La2Cu2O5 (No. 2) was studied in r²SCAN, where its me* (4° from [100]) equals 2.4 m0, its electron effective mass at 5° from the normal to the ac plane equals 16 m0 and its electron m* at 6° relative to the c axis equals 18 m0.

Within r2SCAN+rVV10, CsP15 (No. 2) is found to have an effective electron mass at 12° to the [1−10] direction of 0.68 m0, an effective electron mass at 17° to the [110] direction of 1.6 m0 and an electron m* at 14° relative to the a–b plane normal of 2.2 m0.

Within r2SCAN+rVV10, Tl2ZrI4Br2 (No. 12) is found to have an electron effective mass me* along the b direction of 0.70 m0, an electron m* at 19° relative to the c axis of 1.2 m0 and an effective mass of electrons at an angle of 19° to the normal of the (100) plane of 6.5 m0.

Within r²SCAN, Cs2NaFeH6 (P-3m1) is found to have a mn* parallel to the (001) plane of 4.4 m0 and an electron effective mass along c of 30 m0.

Within r2SCAN+rVV10, Al2AsSe4 (No. 126) is found to have a mn* parallel to the (001) plane of 0.57 m0 and an electron effective mass along c of 1.1 m0.

Cr2V4O13 (P21/c) was studied in r2SCAN+U, where its electron m* at 6° relative to the a–b plane normal equals 9.5 m0, its electron effective mass me* along the b direction equals 27 m0 and its me* (6° from [100]) equals 28 m0.

Within r2SCAN+U, Ca2U2O7 (No. 2) is found to have an electron m* at 11° relative to the c axis of 1.5 m0 and an electron effective mass me* (10° off the b-axis) of 1.9 m0.

Li3ZrCl7 (No. 8) was studied in r2SCAN+rVV10, where its effective electron mass at 5° to the [10−1] direction equals 5.7 m0, its electron m* at 31° relative to the a–b plane normal equals 6.5 m0 and its electron effective mass me* along the b direction equals 8.3 m0.

Within r2SCAN+rVV10, Cs5As2Br2 (No. 64) is found to have an electron effective mass me* along the b direction of 1.5 m0 and an electron effective mass along c of 1.5 m0.

Within r2SCAN+rVV10, RbTlGeS3 (No. 12) is found to have an electron effective mass me* along the b direction of 0.79 m0, a me* (17° from [100]) of 0.93 m0 and an electron m* at 17° relative to the a–b plane normal of 2.4 m0.

Within r2SCAN+rVV10, C17H18FeO (No. 1) is found to have a me* (4° from [100]) of 8.4 m0 and an electron effective mass at 17° from the normal to the ac plane of 45 m0.

Na2SiTeO6 (No. 146) was studied in r²SCAN, where its mn* parallel to the (001) plane equals 0.46 m0 and its electron effective mass along c equals 1.0 m0.